Ag₃TeS₃I (space group R3m) by r2SCAN+rVV10 → electron effective mass 0.29 electron masses
CdZnGeSe4 (space group I-4) by PBEsol+D3 → electron effective mass 0.12 electron masses
K₂CaMnCl₆ (space group R3̄) by r2SCAN+U+rVV10 → electron effective mass 8.00 electron masses
Cs₂AgPtO₄ (space group Amm2) by r²SCAN → electron effective mass 15.00 electron masses
KTmSnCl₆ (space group P312) by r2SCAN+rVV10 → electron effective mass 2.70 electron masses
Cs₄NaLiB₂P₄ (space group Cm) by r²SCAN → electron effective mass 0.56 electron masses
CoTaO₄ (space group P2/c) by r2SCAN+U → electron effective mass 2.00 electron masses
B2 CaO, at 6 GPa by HSE → electron effective mass 0.57 electron masses; vs expt.: CaO (phase not stated) at ambient pressure: electron mass = 0.68 m_e (700 to 800 K, polaron, Hall mobility)